With DD-RSH-CAM, we obtain for interstitial H in LiAg2PS4 [I-42m] a (-1/+1) thermodynamic transition level above the valence band edge of 1.80 eV and a (-1/+1) thermodynamic transition level below the conduction band edge of 1.58 eV.

Calculations on C replacing N (CN) in SiN2 [Pa-3] with DFT-HSE06 (remark: further charges may be stable) yield a (0/+1) thermodynamic transition level above the valence band edge of 0.59 eV, a (0/+1) thermodynamic transition level below the conduction band edge of 6.14 eV, a (-1/0) thermodynamic transition level above the valence band edge of 1.09 eV and a (-1/0) thermodynamic transition level below the conduction band edge of 5.64 eV.

Calculations on N on O's site in Bi12SnO20 [I23] (site 8c at 0.39 0.39 0.39) with r2SCAN with HSE06 band edges (remark: further charges may be stable) yield a (-1/+3) thermodynamic transition level above the valence band edge of 1.30 eV and a (-1/+3) thermodynamic transition level below the conduction band edge of 2.21 eV.

Calculations on F replacing S (FS) in ordered GeSe0.25S0.75 [P-1] (Wyckoff position 2i (0.3, 0.81, 0.85)) with DFT-HSE06 yield a (-1/+1) thermodynamic transition level above the valence band edge of 1.01 eV and a (-1/+1) thermodynamic transition level below the conduction band edge of 0.63 eV.

With DD-RSH-CAM, we obtain for a Ge interstitial (Ge_i) in Al2Ge2O7 [C2/c] (remark: further charges may be stable) a (+2/+4) thermodynamic transition level above the valence band edge of 3.03 eV, a (+2/+4) thermodynamic transition level below the conduction band edge of 4.92 eV, a (0/+2) thermodynamic transition level above the valence band edge of 5.33 eV and a (0/+2) thermodynamic transition level below the conduction band edge of 2.61 eV.

Calculations on Nb replacing Sn (NbSn) in BiSnSbO6 [P-31c] with DD-RSH-CAM yield a (0/+1) thermodynamic transition level above the valence band edge of 3.15 eV and a (-1/0) thermodynamic transition level above the valence band edge of 4.21 eV.

Calculations on a Rh vacancy defect (VRh) in BaRh2Ge4S6 [Pbca] with r2SCAN with HSE06 band edges yield a (-3/-2) thermodynamic transition level above the valence band edge of 1.53 eV and a (-3/-2) thermodynamic transition level below the conduction band edge of 0.53 eV.

Calculations on a H interstitial (H_i) in Al17O21N3 [P1] with r2SCAN with HSE06 band edges (remark: further charges may be stable) yield a (-1/+1) thermodynamic transition level above the valence band edge of 4.07 eV and a (-1/+1) thermodynamic transition level below the conduction band edge of 1.80 eV.

Calculations on Ge replacing B (GeB) in Lu3B5O12 [Pmna] (4h site at (0, 0.46, 0.15)) with r2SCAN with HSE06 band edges (remark: further charges may be stable) yield a (-1/+1) thermodynamic transition level above the valence band edge of 5.07 eV and a (-1/+1) thermodynamic transition level below the conduction band edge of 2.10 eV.

Calculations on interstitial Al in YAG (Y3Al5O12) [Ia-3d] with r2SCAN with HSE06 band edges (remark: further charges may be stable) yield a (+2/+3) thermodynamic transition level above the valence band edge of 5.07 eV, a (+2/+3) thermodynamic transition level below the conduction band edge of 1.18 eV, a (+1/+2) thermodynamic transition level above the valence band edge of 5.38 eV and a (+1/+2) thermodynamic transition level below the conduction band edge of 0.88 eV.

With DFT-HSE06, we obtain for a Ni interstitial (Ni_i) in ZrO2 [Pca21] a (0/+1) thermodynamic transition level above the valence band edge of 4.30 eV, a (0/+1) thermodynamic transition level below the conduction band edge of 1.21 eV, a (-2/0) thermodynamic transition level above the valence band edge of 4.73 eV and a (-2/0) thermodynamic transition level below the conduction band edge of 0.78 eV.

Calculations on Sn on In's site in Ag2InGaO4 [P-3m1] with DD-RSH-CAM yield a (0/+1) thermodynamic transition level above the valence band edge of 2.37 eV and a (0/+1) thermodynamic transition level below the conduction band edge of 0.05 eV.